DFT results

| formula | symmetry | case | theory | result |
|---|---|---|---|---|
| Li5NBr2 | Immm | ion: Li, by: vacancy | the learned potential PET-MAD (on structures that it relaxed and DFT didn't) | migration barrier for Li by vacancies, by a learned potential 0.24 eV |
| LiBiCuO4 | Imma, #74 | ion: Li, by: vacancy | the learned potential PET-OMat (on structures that it relaxed and DFT didn't) | migration barrier for Li by vacancies, by a learned potential 0.34 eV; migration barrier for Li by vacancies in all three directions, by a learned potential 0.50 eV |